monoclinic Pd₅Se₂ [C2/c, monoclinic] was studied in r²SCAN (remark: metallic, and in good metals electrons carry most of the heat), where its electronic thermal conductivity from the Wiedemann–Franz law at room temperature equals 6.8 W/(m K), its B/G equals 5.01, its longitudinal sound velocity equals 4.04 km s⁻¹, its shear wave velocity equals 1.60 km s⁻¹, its Debye velocity equals 1.82 km s⁻¹, its Debye characteristic temperature equals 213 K and its lower limit of lattice thermal conductivity equals 0.62 W/(m K). Within r²SCAN, hexagonal InPtSc [P6̄2m, hexagonal] (remark: metallic, and in good metals electrons carry most of the heat) is found to have an electronic thermal conductivity from the Wiedemann–Franz law at room temperature of 15 W/(m K), a longitudinal sound velocity of 4.08 km s⁻¹, a shear wave velocity of 1.89 km s⁻¹, a Debye velocity of 2.13 km s⁻¹, a Debye characteristic temperature of 236 K and a lower limit of lattice thermal conductivity of 0.61 W/(m K). TiAsTe [Immm] was studied in r²SCAN (remark: metallic, and in good metals electrons carry most of the heat), where its electronic thermal conductivity from the Wiedemann–Franz law at room temperature equals 14 W/(m K), its B/G equals 1.24, its longitudinal sound velocity equals 5.13 km s⁻¹, its shear wave velocity equals 3.20 km s⁻¹, its Debye velocity equals 3.52 km s⁻¹, its Debye characteristic temperature equals 384 K and its lower limit of lattice thermal conductivity equals 0.86 W/(m K). hexagonal Rh₃BaB₂ [P6/mmm, hexagonal] was studied in r²SCAN (remark: metallic, and in good metals electrons carry most of the heat), where its Wiedemann–Franz estimate of the electron thermal conductivity in PBEsol at room temperature equals 40 W/(m K), its B/G equals 1.92, its longitudinal sound velocity equals 5.87 km s⁻¹, its shear wave velocity equals 3.25 km s⁻¹, its Debye velocity equals 3.62 km s⁻¹, its Debye characteristic temperature equals 447 K and its lower limit of lattice thermal conductivity equals 1.2 W/(m K).